Computed values

| crystal | space group | theory | result |
|---|---|---|---|
| trigonal Zn3Hg2MgSe6 | P3m1 | PET-OMAD-S+D3(BJ) (machine-learned potential) | unit cell volume 290.7 Å³; number of formula units Z 1; volume per atom 24.22 Å³ |
| Zr6PdTe2 | P-62m | PET-MAD-S 1.6 (machine-learned potential) | unit cell volume (9 atoms) 196.6 Å³ |
| orthorhombic B4NAs3 | Amm2 | SevenNet-0 (machine-learned potential) | cell volume 194.9 Å³; number of formula units Z 2 |
| hexagonal In3Ni2CuMg3 | P-62m | r²SCAN+rVV10 | unit cell volume (9 atoms) 150.8 Å³ |
| trigonal ZnCdO2 | P3m1 | PET-OMat-S (machine-learned potential) | unit-cell volume 58.49 Å³; number of formula units Z 1 |
| Ba2SrPb3O9 | Cmmm | MACE-MPA-0 (machine-learned potential) | volume of the conventional unit cell (Z = 2) 486.7 Å³; volume per atom 16.22 Å³ |
| delta′-Al3Li | - | r²SCAN | unit-cell volume (Z = 1) 64.04 Å³ |
| hexagonal CuMn6Sb6 | P-62m | r²SCAN | conventional cell volume 269.5 Å³; number of formula units Z 1 |
| HfIr | P4/mmm | GGA-PBEsol | volume of the conventional unit cell 33.78 Å³; number of atoms in the cell 2 |
| Ba5Sb2O2 | P4/mmm | r²SCAN+rVV10 | unit cell volume (9 atoms) 298.1 Å³ |
| CoCl2·2H2O | Cmce | r²SCAN | unit cell volume (Z = 4) 415.1 Å³ |
| tetragonal NbTiSb | P4/nmm | r²SCAN+SOC | unit cell volume (6 atoms) 111.9 Å³ |